| Crystal | Space group | Case | Theory | Remark | Result |
|---|---|---|---|---|---|
| β-MgAgSb | P4/nmm | electrons | HSE06 with spin–orbit coupling | - | absolute Seebeck coefficient S(T = 300 K) at doping level N = 1e+18 cm⁻³ 7 μV K⁻¹; absolute Seebeck coefficient S(T = 300 K) at doping level N = 1e+19 cm⁻³ 7 μV K⁻¹; absolute Seebeck coefficient S(T = 300 K) at doping level N = 1e+20 cm⁻³ 6 μV K⁻¹; absolute Seebeck coefficient S(T = 300 K) at doping level N = 1e+21 cm⁻³ -5 μV K⁻¹ |
| KLiSi2O5 | P21 | holes | HSE06 with spin–orbit coupling | The holes are so heavy that they may hop rather than move in bands, which the calculation assumes | absolute Seebeck coefficient S(T = 300 K) at doping level N = 1e+18 cm⁻³ 811 μV K⁻¹; absolute Seebeck coefficient S(T = 300 K) at doping level N = 1e+19 cm⁻³ 613 μV K⁻¹; absolute Seebeck coefficient S(T = 300 K) at doping level N = 1e+20 cm⁻³ 414 μV K⁻¹; absolute Seebeck coefficient S(T = 300 K) at doping level N = 1e+21 cm⁻³ 214 μV K⁻¹ |
| CdS | P63mc | electrons | r²SCAN with spin–orbit coupling | - | absolute Seebeck coefficient S(T = 300 K) at doping level N = 1e+18 cm⁻³ -262 μV K⁻¹; absolute Seebeck coefficient S(T = 300 K) at doping level N = 1e+19 cm⁻³ -100 μV K⁻¹ |
| BeAg2GeSe4 | I-4 | electrons | HSE06 with spin–orbit coupling | - | absolute Seebeck coefficient S(T = 300 K) at doping level N = 1e+18 cm⁻³ -260 μV K⁻¹; absolute Seebeck coefficient S(T = 300 K) at doping level N = 1e+19 cm⁻³ -98 μV K⁻¹; absolute Seebeck coefficient S(T = 300 K) at doping level N = 1e+20 cm⁻³ -57 μV K⁻¹ |
| WSrON2 | P1 | electrons | HSE06 with spin–orbit coupling | - | absolute Seebeck coefficient S(T = 300 K) at doping level N = 1e+18 cm⁻³ -519 μV K⁻¹; absolute Seebeck coefficient S(T = 300 K) at doping level N = 1e+19 cm⁻³ -323 μV K⁻¹; absolute Seebeck coefficient S(T = 300 K) at doping level N = 1e+20 cm⁻³ -145 μV K⁻¹; absolute Seebeck coefficient S(T = 300 K) at doping level N = 1e+21 cm⁻³ -28 μV K⁻¹ |